First-principles data

[r²SCAN+rVV10] tetragonal Cu4HfTe4 in No. 121, at 300 kelvin: phonon frequency at 50% of cumulative κ_lat (grain size 100 nm) = 40 cm⁻¹, phonon frequency at 90% of cumulative κ_lat (grain size 100 nm) = 71 cm⁻¹
[DFT-r2SCAN] TaWMo3 in Cm, -2.4% biaxial strain in the (001) plane: electronic DOS in a window of about ±0.2 eV centered on the Fermi energy = 0.448 states/eV per atom, elastic strain energy = 23.41 meV/atom, ⟨σ_∥⟩ (tension positive) = -9.723 GPa
[DFT-r2SCAN] monoclinic SrPd7Sn2P2 in No. 12: spectral reflectance R(λ) at 450 nm = 40 %, spectral reflectance R(λ) at 550 nm = 48 %, spectral reflectance R(λ) at 633 nm = 49 %, spectral reflectance R(λ) at 650 nm = 50 %
[DFT-r2SCAN] tetragonal VPd6Al in No. 123: maximum local moment m_max = 1.59 μB, magnetisation μ_0M = 0.00 T, absolute value of the spin polarization at E_F = 0.00 %, energy of the lowest non-ferromagnetic order relative to the ferromagnetic state = -29 meV per magnetic atom
[DFT-HSE06] orthorhombic ZnMn2S3 in No. 36: calculated band gap E_g = 3.87 eV
[DFT-HSE06] trigonal LiMnCrF6 in No. 163: maximum absolute site-projected moment within Mn spheres = 4.29 μB, maximum absolute site-projected moment within Cr spheres = 2.44 μB
[DFT-HSE06] rhombohedral K3Rh2O6 in No. 148: maximum absolute site-projected moment within Rh spheres = 0.84 μB, maximum absolute site-projected moment within O spheres = 0.20 μB
[DFT-r2SCAN] monoclinic HgCrIrO6 in No. 5, 193Ir Mössbauer spectrum: isomer shift at Ir nuclei with respect to a metallic Ir absorber = 0.57 mm/s